First-principles data

formula & symmetry & case & functional & remark & result \\
\hline
C6H6BClO2 & P2_1/c & - & r2SCAN+rVV10 & - & heat of formation -0.5 eV/atom \\
thortveitite-type Sc2Ge2O7 & C2/m & (111) surface, ending in O over O and Sc, from the bulk band edges & r2SCAN meta-GGA & - & surface electron affinity 2.3 eV \\
Ca(VO)2(PO4)2·4H2O & P1 & - & r2SCAN+U & - & effective density of states in the valence band at room temperature 2.7e+20 cm⁻³; valence-band separation E_v1 − E_v2 within the VBM spin channel 0.11 eV; depth of the opposite-spin valence-band top below the VBM 1.48 eV \\
Zn3MgSTe3 & Amm2 & - & DFT (PBEsol) & - & volume per atom 27 Å³ per atom \\
PdY6Br10 & P-1 & - & r2SCAN+rVV10 & - & elastic tensor component C11 48.0 GPa; elastic tensor component C12 11.4 GPa; elastic tensor component C13 9.4 GPa; elastic tensor component C22 54.0 GPa; elastic tensor component C23 12.2 GPa; elastic tensor component C33 44.4 GPa \\
Be4Ba3Si4B4O21 & Pmn2_1 & - & r2SCAN meta-GGA & - & K_0 97 GPa \\
RbPb2NpCl8 & P2/m & - & r2SCAN+U & - & E_hull 69 meV atom⁻¹; ρ 4.17 g/cm3 \\
ZnPt6Nb & P4/mmm & - & r2SCAN meta-GGA & - & volume-normalised absorption cross-section of a small spherical particle in water over 400–700 nm 7.6 μm²/μm³; volume-normalised absorption cross-section of a small spherical particle in water over 700–1350 nm 2.9 μm²/μm³ \\
Pt2SrP & P6_222 & - & r2SCAN meta-GGA & - & bulk resistivity times mean free path along the axis where the product is largest 28.9 ×10⁻¹⁶ Ω m² \\
cubic RbBH4 & F-43m & - & PBE0 & - & elastic tensor component C33 28.6 GPa; elastic tensor component C44 5.6 GPa; elastic tensor component C66 5.6 GPa \\
GaInMg2Sc2 & P-6m2 & - & r2SCAN meta-GGA & - & volume per atom 21 Å³ per atom \\
Fd-3m Ge(100) on an I-42d ZnGeAs2(100) substrate, fit 2 & - & - & r2SCAN+rVV10 with HSE06 band edges & this method missed its lab check & valence-band offset (Ge minus ZnGeAs2) 0.25 eV; conduction-band offset (Ge minus ZnGeAs2) -0.10 eV \\
CaPO3 & P2_1/c & at 600 kelvin & r2SCAN meta-GGA & - & 50% thermal conductivity accumulation frequency at 100 nm grain size 61 cm^-1; 90% thermal conductivity accumulation frequency at 100 nm grain size 193 cm^-1 \\
monoclinic Ga2O3 & - & Ge-on-Ga substitution next to a C-on-O substitution & HSE06 hybrid DFT & - & metastable (4+/3+) transition level above the valence band 1.46 eV; metastable (4+/3+) transition level below the conduction band 2.72 eV; metastable (3+/2+) triple donor level above the valence band 2.22 eV; metastable (3+/2+) triple donor level below the conduction band 1.96 eV; metastable (2+/+) double donor level above the valence band 1.31 eV; metastable (2+/+) double donor level below the conduction band 2.87 eV \\
Ti4CrN5 & I4/m & - & r2SCAN meta-GGA & - & K_0 283 GPa \\
Ga7P2As3Sb2 & R3m & - & PET-MAD-S 1.6+D3(BJ) (machine-learned potential) & - & heat of formation -0.4 eV/atom \\